Calculated properties

TiP (P63/mmc) by DFT (PBEsol) => unit-cell volume (8 atoms) 120.3 Å³
strontium metavanadate (Fm-3m) by DFT (PBE) => volume of the conventional unit cell (Z = 4) 426.7 Å³
Hf2AuZn16 (R3m) by DFT (r2SCAN) => unit cell volume (hexagonal axes) 839.6 Å³, number of formula units Z 3, volume per atom 14.73 Å³
Hf3V4N7 (C2/m) by hybrid DFT (HSE06) => unit cell volume (28 atoms) 283.9 Å³